First-principles data

r2SCAN meta-GGA predicts that InAuPtSc (F-43m) (remark: metallic, and in good metals electrons carry most of the heat) has a B/G ratio of 4.27, a compressional wave velocity of 3.78 km s⁻¹, a vt of 1.60 km s⁻¹, a vm of 1.81 km s⁻¹, a Debye temperature of 204 K and a minimum lattice thermal conductivity of 0.56 W m⁻¹ K⁻¹.